Simulation summary

Calculations on p-type transport in alpha-BaZr(PO4)2 with HSE06+SOC yield a highest power factor normalised by the relaxation time at 300 K of 15 ×10¹⁰ W/(m K² s), a highest power factor normalised by the relaxation time at 600 K of 25 ×10¹⁰ W/(m K² s) and a highest power factor normalised by the relaxation time at 900 K of 29 ×10¹⁰ W/(m K² s). With HSE06+SOC, we obtain for p-type transport in Al7S10 (space group R32) a highest power factor normalised by the relaxation time at 300 K of 7.0 ×10¹⁰ W/(m K² s), a highest power factor normalised by the relaxation time at 600 K of 9.8 ×10¹⁰ W/(m K² s) and a highest power factor normalised by the relaxation time at 900 K of 12 ×10¹⁰ W/(m K² s). Calculations on holes in Sn3O4 (space group P21/c) with HSE06+SOC yield a highest power factor normalised by the relaxation time at 300 K of 19 ×10¹⁰ W/(m K² s), a highest power factor normalised by the relaxation time at 600 K of 40 ×10¹⁰ W/(m K² s) and a highest power factor normalised by the relaxation time at 900 K of 54 ×10¹⁰ W/(m K² s). Calculations on electrons in the conduction band of HgGeS (space group Pmmn) with HSE06+SOC yield a highest power factor normalised by the relaxation time at 300 K of 10 ×10¹⁰ W/(m K² s), a highest power factor normalised by the relaxation time at 600 K of 33 ×10¹⁰ W/(m K² s) and a highest power factor normalised by the relaxation time at 900 K of 58 ×10¹⁰ W/(m K² s). With HSE06+SOC, we obtain for electrons in the conduction band of BaTe2 (space group I4/mcm) a highest power factor normalised by the relaxation time at 300 K of 27 ×10¹⁰ W/(m K² s), a highest power factor normalised by the relaxation time at 600 K of 75 ×10¹⁰ W/(m K² s) and a highest power factor normalised by the relaxation time at 900 K of 110 ×10¹⁰ W/(m K² s). With HSE06+SOC, we obtain for electrons in the conduction band of AgGa5Se4S4 (space group P-42m) a highest power factor normalised by the relaxation time at 300 K of 4.2 ×10¹⁰ W/(m K² s), a highest power factor normalised by the relaxation time at 600 K of 15 ×10¹⁰ W/(m K² s) and a highest power factor normalised by the relaxation time at 900 K of 29 ×10¹⁰ W/(m K² s). Calculations on p-type transport in HfTiSe4 (space group P2/m) with r2SCAN+SOC (remark: The undoped crystal's own electrons and holes change the coefficient by 10 μV/K or more up to 10¹⁹ per cm³ at 300 K, up to 10²⁰ at 600 K and up to 10²⁰ at 900 K, and the second set's often at heavier doping and lower temperature too. Those values hang on the overlap, and on giving electrons and holes the same relaxation time. r2SCAN can close a real gap. HSE06 gives these bands a gap of 0.27 eV) yield a highest power factor normalised by the relaxation time at 300 K of 5.6 ×10¹⁰ W/(m K² s), a highest power factor normalised by the relaxation time at 600 K of 16 ×10¹⁰ W/(m K² s) and a highest power factor normalised by the relaxation time at 900 K of 31 ×10¹⁰ W/(m K² s). Calculations on electrons in the conduction band of NASICON-type AgSn2(PO4)3 with HSE06+SOC yield a highest power factor normalised by the relaxation time at 300 K of 2.7 ×10¹⁰ W/(m K² s), a highest power factor normalised by the relaxation time at 600 K of 7.4 ×10¹⁰ W/(m K² s) and a highest power factor normalised by the relaxation time at 900 K of 13 ×10¹⁰ W/(m K² s). With HSE06+SOC, we obtain for electrons in the conduction band of Si(PO4)(OH) (space group C2/c) a highest power factor normalised by the relaxation time at 300 K of 2.9 ×10¹⁰ W/(m K² s), a highest power factor normalised by the relaxation time at 600 K of 8.0 ×10¹⁰ W/(m K² s) and a highest power factor normalised by the relaxation time at 900 K of 14 ×10¹⁰ W/(m K² s). With r2SCAN+SOC, we obtain for p-type transport in PdAu2F6 (space group P-1) (remark: The undoped crystal's own electrons and holes change the coefficient by 10 μV/K or more up to 10²⁰ per cm³ at 600 K and up to 10²¹ at 900 K, and the second set's often at heavier doping and lower temperature too. Those values, of which some even have their sign reversed, hang on the gap, and on giving electrons and holes the same relaxation time. r2SCAN usually makes a gap too narrow. HSE06 gives these bands a gap of 1.90 eV; The holes are so heavy that they may hop rather than move in bands, which the calculation assumes) a highest power factor normalised by the relaxation time at 300 K of 8.9 ×10¹⁰ W/(m K² s), a highest power factor normalised by the relaxation time at 600 K of 9.3 ×10¹⁰ W/(m K² s) and a highest power factor normalised by the relaxation time at 900 K of 5.7 ×10¹⁰ W/(m K² s). With HSE06+SOC, we obtain for p-type transport in Mg3Hf2TiN6 (space group C2/m) a largest ratio of power factor to scattering time at 300 K with a thermopower of at least 100 μV/K in magnitude of 12 ×10¹⁰ W/(m K² s). Calculations on p-type transport in BaSb2Xe5F22 (space group Fmmm) with r2SCAN+SOC (remark: The holes are so heavy that they may hop rather than move in bands, which the calculation assumes) yield a highest power factor normalised by the relaxation time at 300 K of 2.8 ×10¹⁰ W/(m K² s), a highest power factor normalised by the relaxation time at 600 K of 1.8 ×10¹⁰ W/(m K² s) and a highest power factor normalised by the relaxation time at 900 K of 1.3 ×10¹⁰ W/(m K² s). With HSE06+SOC, we obtain for electrons in SrSbF5 (space group Pbcm) a highest power factor normalised by the relaxation time at 300 K of 9.1 ×10¹⁰ W/(m K² s), a highest power factor normalised by the relaxation time at 600 K of 24 ×10¹⁰ W/(m K² s) and a highest power factor normalised by the relaxation time at 900 K of 34 ×10¹⁰ W/(m K² s). With r2SCAN+SOC, we obtain for p-type transport in HfCuGe (space group I4/mmm) (remark: The undoped crystal's own electrons and holes change the coefficient by 10 μV/K or more up to 10²¹ per cm³ at 300 K, up to 10²¹ at 600 K and up to 10²¹ at 900 K, and the second set's often at heavier doping and lower temperature too. Those values hang on the overlap, and on giving electrons and holes the same relaxation time. HSE06 gives these bands no gap) a highest power factor normalised by the relaxation time at 600 K of 0.00022 ×10¹⁰ W/(m K² s) and a highest power factor normalised by the relaxation time at 900 K of 0.095 ×10¹⁰ W/(m K² s). Calculations on electrons in the conduction band of La2B4O9 (space group P-1) with r2SCAN+SOC (remark: The electrons are so heavy that they may hop rather than move in bands, which the calculation assumes) yield a highest power factor normalised by the relaxation time at 300 K of 2.8 ×10¹⁰ W/(m K² s), a highest power factor normalised by the relaxation time at 600 K of 2.0 ×10¹⁰ W/(m K² s) and a highest power factor normalised by the relaxation time at 900 K of 1.5 ×10¹⁰ W/(m K² s).